Computed values

the RPA on a second structure type (on r2SCAN's orbitals) run on LaPtSb (space group F-43m, #216), type: ZrBeSi finished: RPA total energy of the ZrBeSi-type polymorph relative to this structure = -34 meV per atom